| crystal | space group | case | theory | surface semilocal IP [eV] | surface χ (semilocal DFT) [eV] |
|---|---|---|---|---|---|
| LiSi2N3 | Cmc21 | (110) surface, atoms: as cut | DFT (r2SCAN) | 5.45 | -0.30 |
| lithium tetrasilicate | Ccc2 | (010) facet | r2SCAN+rVV10 | 7.00 | 0.95 |
| Li<sub>2</sub>O<sub>6</sub>RbSc<sub>3</sub> | P-3m1 | (0001) facet | r2SCAN+rVV10 | 1.15 | -2.80 |
| BaSiN2 | Cmce | (001) surface | r2SCAN+rVV10 | 3.59 | 0.19 |